First-principles data

Calculations on electrons as charge carriers in calcium amide (Ca(NH₂)₂) (P2₁/c) with HSE06 with spin–orbit coupling yield a peak thermoelectric power factor per relaxation time at 300 K of 2.8 ×10¹⁰ W/(m K² s), a peak thermoelectric power factor per relaxation time at 600 K of 7.9 ×10¹⁰ W/(m K² s) and a peak thermoelectric power factor per relaxation time at 900 K of 14 ×10¹⁰ W/(m K² s).

Calculations on InNa₂O₁₂ScSi₄ (C2) with DFT-r2SCAN yield an E_above_hull of 2 meV atom⁻¹, a cohesive energy Ec of 5.96 eV/atom and a density of 3.67 g/cm^3.

Calculations on valence-band holes in BaS₂Se (P4̄2₁m) with HSE06 with spin–orbit coupling yield a maximum power factor per unit relaxation time (PF/τ) for Seebeck magnitudes ≥ 100 μV/K at 300 K of 10 ×10¹⁰ W/(m K² s).

Calculations on AgCuHgSe₄Sn (I4̄) with DFT-HSE06 yield a calculated energy band gap of 0.35 eV.

Calculations on Ag₂AsCuTe₄ (I4̄) (under biaxial strain of +1% in the (110) plane) with HISS (remark: doubtful) yield a calculated minimum direct energy gap of 0.571 eV.

With r2SCAN with spin–orbit coupling, we obtain for holes in MgGa2Te4 (I-4) a S at carrier concentration 1e+18 cm⁻³ and T = 600 K of 607 μV K⁻¹, a S at carrier concentration 1e+19 cm⁻³ and T = 600 K of 410 μV K⁻¹, a S at carrier concentration 1e+20 cm⁻³ and T = 600 K of 220 μV K⁻¹ and a S at carrier concentration 1e+21 cm⁻³ and T = 600 K of 79 μV K⁻¹.

Calculations on Ba₂Bi₂Sr (Cmc2₁) with HSE06 with spin–orbit coupling yield a thermoelectric power of the undoped crystal at 600 K of -340 μV K⁻¹ and a thermoelectric power of the undoped crystal at 900 K of -315 μV K⁻¹.

Calculations on C₃₉H₃₁NO₄S (P1) with r2SCAN+rVV10 yield an average Bader volume of C of 10.7 Å³, an average Bader volume of H of 6.8 Å³, an average Bader volume of O of 16.8 Å³, an average Bader volume of N of 10.8 Å³ and an average Bader volume of S of 5.6 Å³.

With DFT-r2SCAN, we obtain for CaMg₃Zn (P2₁/m) a G of 18.4 GPa, a tensile modulus of 47.1 GPa, a negative ratio of transverse to axial strain of 0.28, a density of 2.44 g/cm^3, an inverse volume compressibility of 34.9 GPa and a universal anisotropy factor AU of 6.0.

Calculations on CaO₆OsRa₂ (Fm3̄m) with DFT-r2SCAN yield a maximum magnetic moment on an individual atom of 0.86 μ_B, a magnetisation μ0M of 0.00 T, a magnitude of the spin polarisation of the Fermi-level density of states of 0.00 % and a magnetic energy difference ΔE = E_other − EFM (lowest-energy other order) of -8 meV per magnetic atom.

With DFT-r2SCAN, we obtain for In₂La (P6/mmm) a hyperbolic bandwidth of 0.00 eV and an average interband dielectric loss factor ε″ over the 800–2500 nm band of 30.

Calculations on Cd2SPo (I-42d) with PET-MAD-S 1.6 (machine-learned potential) yield a heat of formation of -0.56 eV/atom.

Calculations on BeGe₂Na₂O₆ (Fdd2) with r2SCAN shifted to the HSE06 gap yield a long-wavelength refractive index of 1.62, a high-frequency dielectric constant ε∞ of 2.64, a real refractive index (589 nm) of 1.64, a birefringence Δn at long wavelengths of 0.007, a birefringence Δn at 589 nm of 0.006 and an Abbe value of 52.

With r2SCAN shifted to the HSE06 gap, we obtain for Rb2CdPb (Cmcm) a calculated absorption onset relative to the band gap of 0.31 eV, a photon energy at which the direct absorption coefficient reaches 10 μm⁻¹ of 1.47 eV, a direct-transition absorption coefficient α(589 nm) of 76 per μm and a photovoltaic efficiency limit of a 0.5 μm film from direct optical transitions of 7.7 %.

With r2SCAN+rVV10, we obtain for NaSr2AlP3 (C2/m) a V/N of 23.7 Å³/atom.

With r2SCAN+U, we obtain for As₂KMnO₇ (P1̄) a net magnetization of 0.00 μB per atom.